Simulation summary

Q: What does DFT-HSE06 give for Al3B4Sb5As2 (Imm2)?
A: The calculated band gap is 0.00 eV.

Q: What does DFT-HSE06 give for PtCu2 (Fm-3m) (on the lattice of PtAl2)?
A: The calculated band gap is 0.00 eV.

Q: What does r²SCANh give for BaSm2Ti4O12 (Pm) (remark: 4f levels left out)?
A: The calculated band gap is 3.54 eV.

Q: What does HSE06+D3 give for carbon subsulfide (Cmce) (0.5 GPa)?
A: The calculated band gap is 2.65 eV.

Q: What does r²SCAN+D3(BJ)-ATM give for Ag2In2GeO6 (C2/m)?
A: The calculated band gap is 1.01 eV.

Q: What does DFT-r2SCAN give for Ba2CdAs2 (Ibam) (on the lattice of Ba2MgAs2)?
A: The calculated band gap is 0.98 eV.

In the lab, Zn2P2S6 (C2/m) shows an optical gap of 3.4 eV.
Q: What does PBE0 give for Zn2P2S6 (C2/m)?
A: The calculated band gap is 3.88 eV.

Task: estimate the DFT-HSE06 result for C10H10N2O8 (P-1).
Answer: calculated band gap 3.50 eV

Task: estimate the r²SCAN+rVV10 result for C4H14F4N2Si (P21/c).
Answer: calculated band gap 7.68 eV

Q: What does DFT-r2SCAN give for TaRu3Ga2 (P4/mmm)?
A: The calculated band gap is 0.00 eV.

Task: estimate the DFT-HSE06 result for PdNiGe (P4/nmm) (-1% strain applied along the [001] axis).
Answer: calculated band gap 0.00 eV

Experimentally, Pd2As (P-62m) has a band gap of 0 eV (Fe2P type (C22), a metal, no gap).
Q: What does DFT-r2SCAN give for hexagonal Pd2As?
A: The calculated band gap is 0.00 eV.

Task: estimate the DFT-HSE06 result for CsHg2GaTe4 (I222).
Answer: calculated band gap 2.06 eV

Q: What does r²SCAN+D4 give for Cd4As2I3 (Pa-3)?
A: The calculated band gap is 1.83 eV.

Q: What does DFT-HSE06 give for Y2CdS4 thiospinel?
A: The calculated band gap is 2.10 eV.

Q: What does optB86b-vdW give for CuGaGe (P4/nmm)?
A: The calculated band gap is 0.00 eV.

Task: estimate the DFT-r2SCAN result for AgSiF5 (C2/c).
Answer: calculated band gap 3.49 eV

Q: What does DFT-HSE06 give for LaYRh2In4 (C2/m) (4.5 GPa)?
A: The calculated band gap is 0.00 eV.

Task: estimate the r²SCAN+rVV10 result for Cu2SnPS4F (P212121).
Answer: calculated band gap 1.57 eV

Task: estimate the DFT-HSE06 result for CaPdF5 (C2/c).
Answer: calculated band gap 2.76 eV

Task: estimate the DFT-HSE06 result for CaVMnP2 (I-4m2).
Answer: calculated band gap 0.00 eV

Task: estimate the DFT-HSE06 result for Eu2YbN2 (P-3m1).
Answer: calculated band gap 0.00 eV

Task: estimate the DSH result for Mg2NbN3 (Cmce).
Answer: calculated band gap 2.65 eV

Q: What does DFT-HSE06 give for Ca5MnO6 (C2/m)?
A: The calculated band gap is 4.43 eV.

Q: What does GW (G0W0@r²SCAN) give for RuHCl6 (C2/m) (2 GPa)?
A: The calculated band gap is 1.57 eV.

Measurements on unstrained InSb (cubic, F-43m) find a band gap of 0.18 eV (300 K).
Q: What does vdW-DF3-opt1 give for zinc-blende InSb (F-43m) (+4.5% biaxial strain in the (111) plane, other dimensions held)?
A: The calculated band gap is 0.00 eV.

Q: What does DFT-HSE06 give for MnIn5Br8 (R3m)?
A: The calculated band gap is 0.60 eV.

Task: estimate the r²SCAN+U result for Sr3LaCu4O8 (Pmc21).
Answer: calculated band gap 1.17 eV

Task: estimate the DFT-HSE06 result for TaMoS4 (Pm).
Answer: calculated band gap 0.60 eV

Task: estimate the vdW-DF-cx result for HfZr3Ga4Sb4 (I4mm).
Answer: calculated band gap 0.00 eV

Q: What does DFT-PBEsol give for TiVRh (P2/c) (+3% (001) biaxial strain, out-of-plane dimension fixed)?
A: The calculated band gap is 0.00 eV.

Q: What does DFT-r2SCAN give for Sc3As (Cmcm)?
A: The calculated band gap is 0.00 eV.